## Ni2GeSi in Pmc2_1, #26
r2SCAN results
bulk modulus: 164 GPa

## AlGa3SiO8 in Cm, #8
r2SCAN results
static dielectric constant: 9.8

## CoGa2S4 in I-42m, #121
r2SCAN results
field gradient Vzz (Co): -3.17 ×10²¹ V/m²
field gradient's asymmetry (Co): 0.00
quadrupole coupling size (Co): 32.2 MHz
highest NQR line (Co): 6.91 MHz
field gradient Vzz (Ga): 0.38 ×10²¹ V/m²
field gradient's asymmetry (Ga): 0.05

## ZrAuRh in I4mm, #107
SevenNet-0 (machine-learned potential) results
elastic constant C44: 33.41 GPa
Poisson's ratio (Hill average): 0.437

## YMn3(BO3)4 in R3, #146
r2SCAN+U and HSE06 results
highest polar longitudinal frequency: 1457 cm-1

## NaGe3P3 in Pmc21, holes
HSE06 + SOC results
Seebeck coefficient at 300 K (doping 1e+18 per cm³): 586 μV/K
Seebeck coefficient at 300 K (doping 1e+19 per cm³): 388 μV/K
Seebeck coefficient at 300 K (doping 1e+20 per cm³): 197 μV/K
Seebeck coefficient at 300 K (doping 1e+21 per cm³): 49 μV/K

## CoNiPdPt in I-4m2
r2SCAN results
wavelength (dip in reflectance): 700 nm
reflectance (dip in reflectance): 66 %

## orthorhombic Gd3NbO7 (111) on top of orthorhombic SiS2 (110)
r2SCAN+rVV10 results
work of separation: 0.67 J/m²
shortest distance across: 1.63 Å
interface dipole: -1.10 eV

## SrPtBr6 in C2/c, #15
r2SCAN+rVV10 results
hole mass (at 18° from [10−1]): 2.1 m_e
hole mass (along b): 4.2 m_e
hole mass (at 13° from [101]): 7.6 m_e

## AlSiP in P3m1, #156
HSE06 + SOC results
undoped conductivity over relaxation time (900 K): 0.00050 ×10¹⁸ per Ω m s

## NaBC in P-6m2, #187
r2SCAN results
formation energy: -0.16 eV/atom

## anti-K2NiF4-type K4OBr2
HSE06 results
theoretical band gap: 2.20 eV

## CaY2AlO in P4/mmm
LAK results
volume: 21.9 Å³/atom

## MoPt12In3 in P4/mmm
r2SCAN results
states at the Fermi level: 0.55 per eV per atom

## WNi4 in I4/m, #87, -2.4% uniaxial strain along [110]
MS-PBEl results
density of states within about 0.2 eV of the Fermi level: 0.931 states/eV per atom

## junction between Ga0.8125Al0.1875As and GaAs (substrate: Ga0.8125Al0.1875As(001))
HSE06 + SOC results
electron barrier from the first layer into the second: -0.119 eV
hole barrier from the first layer into the second: -0.115 eV
theoretical first layer's gap: 1.532 eV
theoretical second layer's gap: 1.297 eV

## VMoN2 in P6_3/mmc, #194
HSE06 results
theoretical band gap: 0.00 eV

## Mg2ZrN2 in P-3m1, #164, -2% uniaxial strain along [0001]
LDA (VWN) results
density of states within about 0.2 eV of the Fermi level: 0.245 states/eV per atom

## La3Cu3Bi4 in I-43d, #220, point defect V_Cu
r2SCAN+rVV10 with HSE06 band edges results
transition level above valence band (0/-1): 0.01 eV
transition level below conduction band (0/-1): 0.52 eV

## Cs2AgAlSb2 in Ibam
r2SCAN+rVV10 results
quadrupole coupling size (Sb): 53.7 MHz
highest NQR line (Sb): 14.3 MHz

## CaRuIn in Pnma, #62
PBEsol results
elastic Debye temperature: 240.9 K

## face-centered cubic Pt (110) contact to tetragonal Bi2O2Se (103)
r2SCAN+rVV10 with HSE06 band edges results
remark: this method failed a lab check: a barrier's change between two metals on one substrate
electron barrier: 0.0122 eV
hole barrier: 0.936 eV

## Li3ScNp2Se6 in C2/m, #12
r2SCAN results
energy above hull: 20 meV/atom
cohesive energy: 4.49 eV/atom
density: 5.99 g/cm³
formation energy with spin-orbit coupling: -1.732 eV/atom

## Ag2ReCl6 in R-3, #148
r2SCAN+rVV10 results
electron mass (in the ab plane): 2.6 m_e
electron mass (along c): 2.8 m_e